First-principles data

wz-SiC (thickness t = 6 µm, doping N = 1 × 10¹⁶ cm⁻³); VASP (PBE) (remark: an upper limit); log10 tunneling leakage at breakdown: -20 A/cm²
20 um 4H-B$_2$AsP (dopant conc. 4E+15 cm-3); Quantum ESPRESSO (PBE) (remark: an upper limit); log10 tunneling leakage at breakdown: -20 A/cm²
1 µm of GaP, doped to 1e15 cm⁻³; VASP (PBE) (remark: an upper limit); log10 tunneling leakage at breakdown: -20 A/cm²
AlGaP$_2$ film of thickness 0.8 µm and doping density 1 × 10^16 cm^-3; VASP (PBE) (remark: an upper limit); log10 tunneling leakage at breakdown: -20 A/cm²
cubic (3C) BP layer with a thickness of 12 µm and a doping density of 2 × 10¹⁵ cm⁻³; Quantum ESPRESSO (PBE) (remark: an upper limit); log10 tunneling leakage at breakdown: -20 A/cm²